PET-OMat-S (machine-learned potential) gives Mn4HfSc in P4/mmm, tetragonal a volume of the conventional unit cell of 84.68 Å³ and a number of formula units Z of 1.
HSE06+D3 gives NaMg2BiTe in Pnma a volume of the conventional unit cell (Z = 4) of 562.6 Å³.
PET-OMAD-S (machine-learned potential) predicts that Rb2KNaPt2C4 in Cm has a volume of the conventional unit cell of 471.8 Å³ and a number of formula units Z of 2.
SevenNet-0 (machine-learned potential) predicts that NiPtGeSi in Pmn21, orthorhombic has a volume of the conventional unit cell of 116.1 Å³ and a number of atoms in the cell of 8.
PBEsol gives Bi2Ba3 in P-3m1, trigonal a volume of the conventional unit cell of 223.0 Å³ and a number of formula units Z of 1.
r2SCAN predicts that BaBOF3 in Ama2, orthorhombic has a volume of the conventional unit cell (Z = 4) of 310.3 Å³ and a volume per atom of 12.93 Å³.
r2SCAN gives Ag7Au11In2 in R-3m a volume of the conventional unit cell (hexagonal axes, Z = 3) of 1066 Å³.
PBEsol gives GaZnCu2Te4 in Ama2, orthorhombic a volume of the conventional unit cell (32 atoms) of 842.3 Å³ and a volume per atom of 26.32 Å³.
r2SCAN predicts that MgCd3O in Pm-3m, cubic has a volume of the conventional unit cell of 100.0 Å³ and a number of atoms in the cell of 5.
r2SCAN+D3(BJ) gives Sn3ZnO4 in I4mm, tetragonal a volume of the conventional unit cell (16 atoms) of 267.4 Å³.
PBEsol gives stannite HgCu2SiTe4 a volume of the conventional unit cell of 438.0 Å³ and a number of formula units Z of 2.
PBEsol predicts that Zn2AuNi3 in P4/mmm, tetragonal has a volume of the conventional unit cell of 73.26 Å³ and a number of atoms in the cell of 6.
PBE predicts that TaCr5N6 in Cm has a volume of the conventional unit cell (24 atoms) of 207.4 Å³.
r2SCAN gives Sr2P2O7 (distrontium diphosphate) in C2/m, monoclinic a volume of the conventional unit cell of 324.3 Å³ and a number of formula units Z of 2.
PBEsol predicts that SnZrO4 in C2, monoclinic has a volume of the conventional unit cell of 604.5 Å³, a number of atoms in the cell of 24 and a volume per atom of 25.19 Å³.
rev-vdW-DF2 predicts that 1T-hafnium(IV) selenide in P-3m1, trigonal has a volume of the conventional unit cell (Z = 1) of 74.53 Å³ and a volume per atom of 24.84 Å³.